According to v2-sregTM, a Zr_Y center (next to 2 C and 1 N) in Y8C3NSe4 [R-3m] (x_Zr = 12.5%) has a density of states within about 0.4 eV of the Fermi level of 0.259 states/eV per atom.